crystal  space group  case  method  remark  result
Li2ClBr  P-4m2  at 1 GPa  DFT-r2SCAN  -  static permittivity 4.4
Ag2P2O7  C2/c  -  DFT-r2SCAN  -  energy above hull 0.0 meV/atom; cohesive energy 4.52 eV/atom; density 4.37 g/cm³
TlS  Fm-3m  (100) surface  DFT-r2SCAN  -  surface energy 0.24 J/m²
Ga3AlAs3Bi  R3m  -  PET-MAD-S 1.6 (machine-learned potential)  -  volume 25.0 Å³ per atom
AlKTe2  I4/mcm  -  DFT-HSE06  -  volume 32.9 Å³ per atom
Al3RhSc4  P4/mmm  -  DFT-r2SCAN  -  plasma frequency 3.52 eV; rms Fermi velocity 4.62 ×10⁵ m/s; resistivity times mean free path 19.4 ×10⁻¹⁶ Ω m²; lowest plasma frequency 2.74 eV; highest plasma frequency 3.86 eV; resistivity times mean free path along best axis 16.3 ×10⁻¹⁶ Ω m²
PtY4TeSe2  P2/m  -  r²SCAN+rVV10  -  unscreened plasma energy of free electrons 2.77 eV; least unscreened plasma energy over polarisations 2.40 eV; lowest plasmon 15.33 eV; sunlight absorbed by an opaque piece 59 %; daylight through a 10 nm film 57 %; width of hyperbolic range 0.00 eV
K2Fe2O7B2  P321  -  r²SCAN+U  -  net moment 0.00 μB per atom
PbTe2  I4/mcm  -  DFT-HSE06  -  volume 33.2 Å³ per atom
Al9Pd4La11  Cmmm  -  DFT-r2SCAN  -  mean Bader basin volume (La) 24.3 Å³; mean Bader basin volume (Pd) 25.6 Å³; mean Bader basin volume (Al) 28.0 Å³
K2NiF4-type Rb2MgF4  I4/mmm  holes  r²SCAN + spin-orbit coupling  The holes are so heavy that they may hop rather than move in bands, which the calculation assumes  Seebeck coefficient at 300 K (doping 1e+18 per cm³) 846 μV/K; Seebeck coefficient at 300 K (doping 1e+19 per cm³) 648 μV/K; Seebeck coefficient at 300 K (doping 1e+20 per cm³) 450 μV/K; Seebeck coefficient at 300 K (doping 1e+21 per cm³) 257 μV/K
Ga2VNb2  P4/mbm  -  DFT-r2SCAN  -  interband ε2 (3 eV) 18; interband ε2 (5 eV) 11
Cu4Ti3Ca3  Amm2  -  DFT-r2SCAN  -  net moment 0.00 μB per atom
Rb2W3O9(TeO3)  P31c  -  DFT-r2SCAN  -  mean electron mass 3.80 electron masses
Hg2Br3I  Cm  at 1 GPa  SevenNet-l3i5+D3(BJ) (machine-learned potential)  -  lowest optical phonon at the zone centre (negative if imaginary) 17.58 cm⁻¹
RhFeTeO6  P42nm  -  r²SCAN+U  -  mean electron mass 0.94 electron masses